{"compound": "Sr-Ca-Cu-Ga compound SrCaCu2Ga2", "space_group": "No. 164", "method": "DFT-r2SCAN", "mean Bader charge (Sr) [e]": 1.36, "mean Bader charge (Ca) [e]": 1.37, "mean Bader charge (Cu) [e]": -0.75, "mean Bader charge (Ga) [e]": -0.62}
{"compound": "Hf-Ta-Ga compound Hf2Ta3Ga4", "space_group": "No. 14", "method": "DFT-r2SCAN", "mean Bader charge (Hf) [e]": 1.43, "mean Bader charge (Ta) [e]": 0.62, "mean Bader charge (Ga) [e]": -1.18}
{"compound": "Zr-Pd-Ga compound Zr4PdGa", "space_group": "No. 97", "method": "DFT-r2SCAN", "mean Bader charge (Zr) [e]": 0.76, "mean Bader charge (Pd) [e]": -1.67, "mean Bader charge (Ga) [e]": -1.37}
{"compound": "MnAl2Te4 (manganese aluminum telluride)", "space_group": "No. 111", "method": "r2SCAN+rVV10", "mean Bader charge (Mn) [e]": 0.95, "mean Bader charge (Al) [e]": 1.98, "mean Bader charge (Te) [e]": -1.23}
{"compound": "Mg-Hf-Rh-Sn compound Mg2HfRh4Sn", "space_group": "No. 123", "method": "DFT-r2SCAN", "mean Bader charge (Mg) [e]": 1.60, "mean Bader charge (Hf) [e]": 1.66, "mean Bader charge (Rh) [e]": -1.33, "mean Bader charge (Sn) [e]": 0.46}
{"compound": "SrAuSn2", "space_group": "Cmcm", "method": "DFT-r2SCAN", "mean Bader charge (Sr) [e]": 1.43, "mean Bader charge (Au) [e]": -1.15, "mean Bader charge (Sn) [e]": -0.14}
{"compound": "La2CuTiS5 (lanthanum copper titanium sulfide)", "space_group": "No. 36", "method": "DFT-r2SCAN", "mean Bader charge (La) [e]": 1.90, "mean Bader charge (Cu) [e]": 0.49, "mean Bader charge (Ti) [e]": 1.67, "mean Bader charge (S) [e]": -1.19}
{"compound": "Na2CaCeF8 (sodium calcium cerium fluoride)", "space_group": "No. 119", "method": "DFT-r2SCAN", "mean Bader charge (Na) [e]": 0.91, "mean Bader charge (Ca) [e]": 1.70, "mean Bader charge (Ce) [e]": 2.66, "mean Bader charge (F) [e]": -0.77}